Crystal	Space group	Functional	Remark	Result
calcium diantimonide	P2₁/m	HISS	doubtful: it relaxed to a cell whose proportions differ from the given one's by over 8%	volume of the conventional unit cell (Z = 2) 176.8 Å³; volume per atom 29.47 Å³
Ga₂InPAs₂	P3m1	HSE06	-	volume of the conventional unit cell 285.9 Å³; number of formula units Z 2
ZrTi3F8	R3m	HSE06+D3	-	volume of the conventional unit cell (hexagonal axes) 436.9 Å³; number of formula units Z 3
Hf6GaAl	P-6m2	MACE-MPA-0 (machine-learned potential)	-	volume of the conventional unit cell (8 atoms) 161.9 Å³
RuGa2	Fddd	revPBE	-	volume of the conventional unit cell 352.1 Å³; number of atoms in the cell 24
Ba2AsTaO6	Fm-3m	MACE-MPA-0 (machine-learned potential)	-	volume of the conventional unit cell 588.2 Å³; number of formula units Z 4; volume per atom 14.70 Å³
LaCoNi4	Cmmm	PBEsol	-	volume of the conventional unit cell (Z = 2) 164.6 Å³
La2Ir2Pt2P3	I-4m2	PET-MAD-S 1.6 (machine-learned potential)	-	volume of the conventional unit cell (18 atoms) 331.8 Å³; volume per atom 18.43 Å³
wurtz-stannite AgCd₂GaS₄	-	r²SCAN	-	volume of the conventional unit cell (16 atoms) 375.8 Å³
SrAu₄Sb	F-43m	optB88-vdW	-	volume of the conventional unit cell (Z = 4) 535.6 Å³
ZnTiO3	Pnma	r²SCAN	-	volume of the conventional unit cell (Z = 4) 198.2 Å³
InSbO₄·H₂O	P-1	r²SCAN	-	volume of the conventional unit cell 221.4 Å³; number of formula units Z 2